{"compound": "LaMnPO", "space_group": "No. 129", "method": "DFT-r2SCAN", "ρ [g cm⁻³]": 5.49, "energy relative to competing phases [meV atom⁻¹]": -163, "E_coh per atom [eV/atom]": 5.58}
{"compound": "LiTa(BO3)2", "space_group": "R-3", "method": "DFT-r2SCAN", "ρ [g cm⁻³]": 5.15, "energy relative to competing phases [meV atom⁻¹]": 61, "E_coh per atom [eV/atom]": 6.62}
{"compound": "Y2SnTe (yttrium tin telluride)", "space_group": "No. 123", "method": "DFT-r2SCAN", "ρ [g cm⁻³]": 5.90, "energy relative to competing phases [meV atom⁻¹]": 21, "E_coh per atom [eV/atom]": 4.70, "electronic DOS g(EF) [per eV per atom]": 0.24}
{"compound": "intermetallic Y2NiGa3", "space_group": "No. 156", "method": "DFT-r2SCAN", "ρ [g cm⁻³]": 6.28, "energy relative to competing phases [meV atom⁻¹]": 44, "E_coh per atom [eV/atom]": 4.26, "electronic DOS g(EF) [per eV per atom]": 0.38}
{"compound": "Na2Ni3S4 (sodium nickel sulfide)", "space_group": "No. 166", "method": "DFT-r2SCAN", "ρ [g cm⁻³]": 3.36, "energy relative to competing phases [meV atom⁻¹]": 14, "E_coh per atom [eV/atom]": 3.84}
{"compound": "MnFeAlB2 (manganese iron aluminum boride)", "space_group": "No. 38", "method": "DFT-PBE", "ρ [g cm⁻³]": 5.76, "energy relative to competing phases [meV atom⁻¹]": 1, "E_coh per atom [eV/atom]": 5.38, "electronic DOS g(EF) [per eV per atom]": 0.25}
{"compound": "intermetallic Th7Ni3", "space_group": "No. 186", "method": "DFT-PBE", "ρ [g cm⁻³]": 11.45, "energy relative to competing phases [meV atom⁻¹]": -19, "E_coh per atom [eV/atom]": 6.11, "electronic DOS g(EF) [per eV per atom]": 1.21}
{"compound": "La6RuSi3 (lanthanum ruthenium silicide)", "space_group": "No. 71", "method": "DFT-r2SCAN", "ρ [g cm⁻³]": 6.09, "E_coh per atom [eV/atom]": 4.96, "electronic DOS g(EF) [per eV per atom]": 0.75}
{"compound": "Li2CaCu2As2 (lithium calcium copper arsenide)", "space_group": "No. 166", "method": "DFT-r2SCAN", "ρ [g cm⁻³]": 4.68, "energy relative to competing phases [meV atom⁻¹]": -10, "E_coh per atom [eV/atom]": 3.44, "electronic DOS g(EF) [per eV per atom]": 0.12}
{"compound": "Bi4Ga2Se9 (bismuth gallium selenide)", "space_group": "No. 12", "method": "r²SCAN+rVV10", "ρ [g cm⁻³]": 6.50, "energy relative to competing phases [meV atom⁻¹]": 38, "E_coh per atom [eV/atom]": 3.19}
{"compound": "NO3", "space_group": "No. 67", "method": "r²SCAN+D4", "ρ [g cm⁻³]": 1.71, "energy relative to competing phases [meV atom⁻¹]": 182}
{"compound": "RuPSe", "space_group": "No. 14", "method": "DFT-r2SCAN", "ρ [g cm⁻³]": 7.04, "energy relative to competing phases [meV atom⁻¹]": -88, "E_coh per atom [eV/atom]": 4.77, "expt.": "density 7.14 g/cm³ (arsenopyrite type, 298 K, X-ray density)"}
{"compound": "AgYS2", "space_group": "Fd-3m", "method": "DFT-r2SCAN", "ρ [g cm⁻³]": 5.00, "energy relative to competing phases [meV atom⁻¹]": 44, "E_coh per atom [eV/atom]": 4.75}
{"compound": "NaBaP (sodium barium phosphide)", "space_group": "No. 189", "method": "DFT-r2SCAN", "ρ [g cm⁻³]": 3.72, "energy relative to competing phases [meV atom⁻¹]": -72, "E_coh per atom [eV/atom]": 3.15}
{"compound": "LiFe3PdP12", "space_group": "R-3", "method": "DFT-r2SCAN", "ρ [g cm⁻³]": 4.52, "energy relative to competing phases [meV atom⁻¹]": 24, "E_coh per atom [eV/atom]": 3.96, "electronic DOS g(EF) [per eV per atom]": 0.27}
{"compound": "NiCr2O4 (nickel chromium oxide)", "space_group": "No. 12", "method": "DFT-r2SCAN", "ρ [g cm⁻³]": 5.29, "E_coh per atom [eV/atom]": 5.33, "expt.": "NiCr2O4 (spinel, Fd-3m): density 5.27 g/cm³"}